Calculated properties

Compound & Space group & System & Theory & Result \\
\hline
Li$_{2}$Pd$_{2}$Cd$_{2}$InSn & P-4m2 & - & r²SCAN & energy of formation -0.47 eV per atom \\
YRh3Si2 & Imma & - & r²SCAN & rms displacement at 298 K (Si, a) 0.058 Å; rms displacement at 298 K (Si, b) 0.091 Å; rms displacement at 298 K (Si, c) 0.066 Å \\
InAlP$_{2}$ (110) with a NiGe overlayer & - & - & r²SCAN & interface energy 1.08 J/m² \\
Fe2ZnAl & I4/mmm & neutral Fe vacancy, 36-atom cell, from the pure elements & r²SCAN & defect formation energy 1.24 eV \\
MgNi$_{2}$O$_{4}$ & I4$_{1}$/a & neutral missing O atom (v$_\text{O}$), O-rich & r2SCAN+U & defect formation energy 2.46 eV \\
La2TcO5 & I4/m & - & r²SCAN & mean Bader charge (La) 2.19 e; mean Bader charge (Tc) 1.78 e; mean Bader charge (O) -1.23 e \\
BaCa$_{2}$Mg$_{2}$Sn$_{2}$ & R-3m & - & r²SCAN & reflectance (450 nm) 55 %; reflectance (550 nm) 51 %; reflectance (633 nm) 47 %; reflectance (650 nm) 47 % \\
Ti$_{4}$Ni$_{2}$Al$_{5}$ & P2/m & - & HSEsol & computed band gap 0.00 eV \\